When NbRuMo6 [P4/mmm] is calculated with PBEsol, the reflectance at 589 nm is 65.80 %, the refractive index at 589 nm is 4.029 and the refractive index at 193 nm is 0.842.